{"formula": "film of β-TeO3 (01-12) on orthorhombic Si2N2O (110)", "xc": "r²SCAN+rVV10", "work of separation [J/m2]": 2.77, "minimum interfacial distance [angstrom]": 1.46, "interface dipole [eV]": 2.92}
{"formula": "film of trigonal TiTe2 (0001) on monoclinic LaNbO4 (110)", "xc": "r²SCAN+rVV10", "remark": "this method failed a lab check: work of separation", "work of separation [J/m2]": 0.377}
{"formula": "film of cubic GaP (110) on anti-K2NiF4-type Ca4P2O (001)", "xc": "r²SCAN+rVV10", "work of separation [J/m2]": 0.71, "minimum interfacial distance [angstrom]": 2.22, "interface dipole [eV]": 1.91}
{"formula": "layered boron nitride-type BN (0001)–Ir (001) interface", "xc": "r²SCAN+rVV10", "remark": "this method failed its lab check", "work of separation [J/m2]": 0.55, "work of adhesion (lesser of the work of separation and twice the metal surface energy) [J/m2]": 0.55, "wetting angle [degrees]": 148}
{"formula": "film of cubic Laves phase NdMg2 (100) on L12 NbRh3 (100)", "xc": "r²SCAN+rVV10", "work of separation [J/m2]": 3.54, "minimum interfacial distance [angstrom]": 2.65, "contact potential [eV]": -1.56}
{"formula": "film of cubic SrF2 (111) on trigonal SnS2 (0001)", "xc": "r²SCAN+rVV10", "work of separation [J/m2]": 0.23, "minimum interfacial distance [angstrom]": 2.98, "interface dipole [eV]": -0.05}
{"formula": "film of tetragonal SnO (001) on hexagonal InN (11-20)", "xc": "r²SCAN+rVV10", "work of separation [J/m2]": 0.626, "minimum interfacial distance [angstrom]": 2.19, "interface dipole [eV]": -0.470}
{"formula": "film of tetragonal TaRu (101) on rhombohedral RbSmSe2 (10-14)", "xc": "r²SCAN+rVV10", "remark": "this method failed a lab check: work of separation", "work of separation [J/m2]": 1.16}
{"formula": "film of 413 MAX phase AlTi4N3 (0001) on orthorhombic Zn2SnO4 (101) [spinel (111)]", "xc": "r²SCAN+rVV10", "remark": "this method failed a lab check: work of separation", "work of separation [J/m2]": 2.79}
{"formula": "R-3m RbLuSe2(0001) on Cmcm BaPdS2(010)", "xc": "r²SCAN+rVV10", "work of separation [J/m2]": 0.58, "minimum interfacial distance [angstrom]": 3.12, "interface dipole [eV]": -1.81}
{"formula": "film of cubic Ca (111) on monoclinic ZnV2O6 (201)", "xc": "r²SCAN+rVV10", "remark": "this method failed a lab check: work of separation", "work of separation [J/m2]": 3.94}
{"formula": "Na(110) on TaB(111) (CrB structure)", "xc": "r²SCAN+rVV10", "work of separation [J/m2]": 1.36, "work of adhesion (lesser of the work of separation and twice the metal surface energy) [J/m2]": 0.53, "wetting angle [degrees]": 0, "interlayer distance at the interface [angstrom]": 2.33}
{"formula": "I-42d CuInS2(101) on Pnma YCuS2(100)", "xc": "r²SCAN+rVV10", "work of separation [J/m2]": 0.895, "minimum interfacial distance [angstrom]": 2.47, "interface dipole [eV]": 0.399}
{"formula": "film of trigonal MgO2H2 (0001) on 6H SiC (0001)B", "xc": "r²SCAN+rVV10", "work of separation [J/m2]": 1.18, "minimum interfacial distance [angstrom]": 1.76, "interface dipole [eV]": -4.48}
{"formula": "Fm-3m TaN(100) on I4/mcm Cr5B3(112)", "xc": "r²SCAN+rVV10", "work of separation [J/m2]": 4.16, "minimum interfacial distance [angstrom]": 1.93, "contact potential [eV]": -2.00}
{"formula": "I-42m Zr3GeO8(001) on Fm-3m MnS(100)", "xc": "r²SCAN+rVV10", "work of separation [J/m2]": 1.50, "minimum interfacial distance [angstrom]": 2.04, "interface dipole [eV]": 0.31}
{"formula": "film of tetragonal CuInS2 (101) on tetragonal ZnSnP2 (101), fit 2", "xc": "r²SCAN+rVV10", "work of separation [J/m2]": 1.13, "minimum distance across the interface [angstrom]": 2.19, "interface dipole [eV]": 0.20}
{"formula": "CaCO3 (10−14)–Pd (001) interface", "xc": "r²SCAN+rVV10", "remark": "this method failed a lab check: a work of adhesion's change between two substrates", "work of separation [J/m2]": 0.750, "work of adhesion (lesser of the work of separation and twice the metal surface energy) [J/m2]": 0.748, "wetting angle [degrees]": 130}
{"formula": "P-31m BaSb2O6(10-12) on Fd-3m Si(100)", "xc": "r²SCAN+rVV10", "work of separation [J/m2]": 2.29, "minimum interfacial distance [angstrom]": 1.65, "interface dipole [eV]": -0.21}
{"formula": "P-3m1 ZrSe2(0001) on P63mc ZnO(0001)A", "xc": "r²SCAN+rVV10", "work of separation [J/m2]": 1.14, "minimum interfacial distance [angstrom]": 1.83, "interface dipole [eV]": 0.596}
{"formula": "film of tetragonal FeNi (001) on orthorhombic Ag2BaSnS4 (001)", "xc": "r²SCAN+rVV10", "remark": "this method failed a lab check: work of separation", "work of separation [J/m2]": 2.15}
{"formula": "F-43m TiCoSb(110) on P-4m2 AlInP2(100) [zincblende (110)]", "xc": "r²SCAN+rVV10", "work of separation [J/m2]": 2.58, "minimum interfacial distance [angstrom]": 2.22, "interface dipole [eV]": -0.24}
{"formula": "film of cubic YZn (100) on cubic LaN (100)", "xc": "r²SCAN+rVV10", "remark": "this method failed a lab check: work of separation", "work of separation [J/m2]": 1.77}
{"formula": "Pnma PdGe(011) on Pnma Mg2SiO4(100)", "xc": "r²SCAN+rVV10", "remark": "this method failed a lab check: work of separation", "work of separation [J/m2]": 0.812}
{"formula": "film of ζ-Fe2N-type W2C (101) on hexagonal SrCuAs (0001)", "xc": "r²SCAN+rVV10", "remark": "this method failed a lab check: work of separation", "work of separation [J/m2]": 1.96}
{"formula": "film of cubic SiGe (110) on tetragonal Dy2O2Te (103)", "xc": "r²SCAN+rVV10", "work of separation [J/m2]": 1.21, "minimum interfacial distance [angstrom]": 1.77, "interface dipole [eV]": 1.57}
{"formula": "film of hexagonal Si3N4 (11-20) on cubic SrTiO3 (100), fit 2", "xc": "r²SCAN+rVV10", "work of separation [J/m2]": 2.11, "minimum interfacial distance [angstrom]": 1.62, "interface dipole [eV]": 1.48}
{"formula": "film of tetragonal Sr3SiO5 (110) on rhombohedral MoS2 (0001)", "xc": "r²SCAN+rVV10", "work of separation [J/m2]": 0.39, "minimum interfacial distance [angstrom]": 2.83, "interface dipole [eV]": -0.85}
{"formula": "film of rhombohedral GeSb2Te4 (0001) on trigonal HfSe2 (0001)", "xc": "r²SCAN+rVV10", "work of separation [J/m2]": 0.25, "minimum interfacial distance [angstrom]": 3.66, "interface dipole [eV]": -0.22}
{"formula": "film of hexagonal BaAg5 (0001) on tetragonal VNi3 (112)", "xc": "r²SCAN+rVV10", "work of separation [J/m2]": 2.66, "minimum interfacial distance [angstrom]": 2.45, "contact potential [eV]": -0.942}
{"formula": "Fm-3m PbS(110) on I4/mcm BaTe2(101)", "xc": "r²SCAN+rVV10", "work of separation [J/m2]": 0.73, "minimum interfacial distance [angstrom]": 2.48, "interface dipole [eV]": 0.20}
{"formula": "film of cubic antiperovskite Na3OCl (110) on trigonal Si3N4 (10-10)", "xc": "r²SCAN+rVV10", "work of separation [J/m2]": 2.62, "minimum interfacial distance [angstrom]": 1.59, "interface dipole [eV]": -2.84}